Calculated properties

- NaNpO5Ti (C2/c): r²SCAN electron effective mass 4.20 electron masses
- Ba4F2Te3 (C2/m): r2SCAN+rVV10 electron effective mass 0.48 electron masses
- C15H12ClFN2O5 (P-1): r2SCAN+rVV10 electron effective mass 23.00 electron masses
- InGaAl3P5 (R3m), +1.2% biaxial strain in the (0001) plane: r²SCAN electron effective mass 0.36 electron masses
- Nb3O10V (Pm): rVV10 (remark: doubtful) electron effective mass 1.23 electron masses
- CdInLiSeTe2 (P1), P1 order with 56% unlike pairs: r²SCAN electron effective mass 0.17 electron masses
- Be3ZnS3Se (R3m): DFT-LDA electron effective mass 0.37 electron masses
- LiLaSe2 (R-3m): r²SCAN electron effective mass 0.51 electron masses